Simulation summary

Ga4Ti2Tm [I4/mmm] by DFT-r2SCAN -> maximum ρλ over the transport axes 22.5 ×10⁻¹⁶ Ω m²